Calculated properties

| Formula | Space group | Method | Result |
|---|---|---|---|
| TiPt4S4Se6 | P3m1 | rev-vdW-DF2 | volume of the conventional unit cell 301.5 Å³; number of formula units Z 1 |
| Cr3Sn | Pm-3n | HSE | volume of the conventional unit cell 105.2 Å³; number of atoms in the cell 8 |
| Sc3Al2N5 | C2/m | PET-MAD-S 1.6 (machine-learned potential) | volume of the conventional unit cell (20 atoms) 202.4 Å³ |
| MoSSe | Imm2 | PBE+D3(BJ) | volume of the conventional unit cell 444.4 Å³; number of formula units Z 8 |
| Mn2CoGe2 | P-6m2 | r²SCAN | volume of the conventional unit cell (5 atoms) 73.10 Å³ |
| O₇S₂Zn | C2 | GGA-PBE | volume of the conventional unit cell 278.2 Å³; number of atoms in the cell 20 |
| BaSrCa2Bi2O | I4mm | MACE-MPA-0 (machine-learned potential) | volume of the conventional unit cell 428.9 Å³; number of formula units Z 2 |
| O₆Si₂Ti | C2 | GGA-PBE | volume of the conventional unit cell (18 atoms) 271.1 Å³; volume per atom 15.06 Å³ |
| RbPrTe4 | P4/nbm | r2SCAN+rVV10 | volume of the conventional unit cell 439.6 Å³; number of formula units Z 2; volume per atom 36.63 Å³ |
| InNOZn | Pmc2₁ | PET-MAD-S 1.6 (machine-learned potential) | volume of the conventional unit cell 110.6 Å³; number of formula units Z 2 |
| NiPtSi₄Ti₂ | Pm | GGA-PBE | volume of the conventional unit cell (8 atoms) 119.3 Å³; volume per atom 14.92 Å³ |
| TiNbAu | P4/nmm | MS1 | volume of the conventional unit cell (6 atoms) 102.0 Å³ |
| Al₃GaI₄S₄ | Cm | HSE06+D3(BJ) | volume of the conventional unit cell (24 atoms) 673.7 Å³ |
| Ba | Fm-3m | PBE+D3(BJ) | volume of the conventional unit cell (4 atoms) 242.3 Å³ |
| LaO₄P | I4₁/a | HSE | volume of the conventional unit cell 294.9 Å³; number of formula units Z 4 |
| Ge₃Hf₃N₄O₆ | Amm2 | MACE-MPA-0+D3(BJ) (machine-learned potential) | volume of the conventional unit cell (32 atoms) 402.1 Å³; volume per atom 12.57 Å³ |